- LiPt2Al4 (space group R-3m), wavelength: 800, thickness: 10: PBEsol redness a* 10, yellowness b* 50, chroma C* 51, share of sunlight that a flat surface absorbs 26 %, transmittance of daylight through a film 10 nm thick 72 %, width of the hyperbolic range of photon energy 0.00 eV